Calculated properties

BaWO3 in Pm-3m was studied in LAK, where its unit-cell volume equals 68.14 Å³ and its number of formula units Z equals 1.

NaCl-type CsBr was studied in r²SCAN, where its cell volume (Z = 4) equals 391.8 Å³.

CuAu3Sb8 in C2/m was studied in r²SCAN, where its unit cell volume equals 615.0 Å³ and its number of atoms in the cell equals 24.

Within r²SCAN, Ru2Pt in R-3m is found to have a cell volume V (hexagonal axes, Z = 6) of 253.8 Å³.